Calculated properties

Q: What does PBEsol give for HfTiC2 [P4/mmm]?
A: The cell volume is 44.90 Å³ and the number of formula units Z is 1.

Task: estimate the PBEsol result for strontium metaniobate (SrNb$_2$O$_6$) [Pmma].
Answer: conventional cell volume (Z = 2) 241.1 Å³ and volume per atom 13.40 Å³

Q: What does r²SCAN give for KSrYWO$_6$ [F-43m]?
A: The unit cell volume (Z = 4) is 566.4 Å³.

Q: What does vdW-DF3-opt2 give for AgGa [R-3m]?
A: The unit cell volume (hexagonal axes) is 103.3 Å³ and the number of atoms in the cell is 6.

Q: What does PBEsol give for ordered NaInS$_{1.5}$Se$_{0.5}$ [C2]?
A: The volume of the unit cell (16 atoms) is 432.5 Å³ and the volume per atom is 27.03 Å³.

Q: What does PBEsol give for Cd$_5$OSe$_4$ [I-4m2]?
A: The volume of the unit cell (Z = 2) is 504.4 Å³.

Task: estimate the MACE-MPA-0 (machine-learned potential) result for ordered Hf$_{0.5}$Zr$_{0.5}$Cu [P4mm].
Answer: unit cell volume (4 atoms) 68.55 Å³ and volume per atom 17.14 Å³

Q: What does r²SCAN give for Y$_{17}$Zr$_2$N$_{21}$ [P4/mmm]?
A: The cell volume V is 586.8 Å³, the number of atoms in the cell is 40 and the volume per atom is 14.67 Å³.

Q: What does LDA give for B2 ScCu?
A: The volume of the unit cell is 31.69 Å³ and the number of formula units Z is 1.

Q: What does r²SCAN give for Ba$_2$Pd$_3$Si$_5$ [Ibam]?
A: The unit cell volume is 794.4 Å³ and the number of atoms in the cell is 40.

Task: estimate the r²SCAN result for SrCa$_3$Ru$_2$Ga$_2$ [Cm].
Answer: volume of the unit cell 952.2 Å³, number of formula units Z 4 and volume per atom 29.75 Å³

Task: estimate the r2SCAN+rVV10 result for Sr(OH)Cl [P63mc].
Answer: unit cell volume 144.0 Å³ and number of atoms in the cell 8

Task: estimate the MACE-MPA-0 (machine-learned potential) result for MgZn3O4 [Cm].
Answer: unit cell volume 197.4 Å³ and number of formula units Z 2

Q: What does PBE give for AlTa$_2$IrCo$_8$ [Cm]?
A: The unit cell volume is 295.7 Å³ and the number of atoms in the cell is 24.

Task: estimate the r²SCAN result for Sc$_2$TaRh$_9$ [P4/mmm].
Answer: cell volume (12 atoms) 176.2 Å³

Task: estimate the r²SCAN result for SrCaU2O8 [R-3m].
Answer: cell volume (hexagonal axes) 475.9 Å³ and number of formula units Z 3